Calculated properties

| Formula | Symmetry | Theory | Remark | Result |
|---|---|---|---|---|
| Mg2SiO4 | P-3m1 | PET-OMAD-S (machine-learned potential) | - | unit cell volume 146.8 Å³; number of atoms in the cell 14 |
| Cu2 Ge1 O2 | C2/c | PET-MAD-S 1.6 (machine-learned potential) | - | volume of the conventional unit cell (20 atoms) 252.8 Å³ |
| Al1 In1 Sb2 | P-4m2 | r²SCAN+D3(BJ) | - | cell volume V 126.9 Å³; number of formula units Z 1; volume per atom 31.73 Å³ |
| Ag1 Au3 In2 | C2/m | PET-OMAD-S (machine-learned potential) | doubtful: it relaxed to a cell whose proportions differ from the given one's by over 8% | cell volume 225.3 Å³; number of formula units Z 2 |
| Ni4 Rh1 Ta1 | F-43m | SevenNet-0 (machine-learned potential) | - | cell volume (Z = 4) 293.7 Å³ |
| GaAlIn4P3Sb3 | Pmm2 | PET-MAD-S 1.6 (machine-learned potential) | - | conventional cell volume 335.6 Å³; number of formula units Z 1 |
| silicon disulfide | Pa-3 | PBEsol | - | unit cell volume 184.3 Å³; number of atoms in the cell 12 |
| Mn3 Se2 Te4 Zn3 | P3m1 | SevenNet-0 (machine-learned potential) | - | cell volume V 347.2 Å³; number of formula units Z 1 |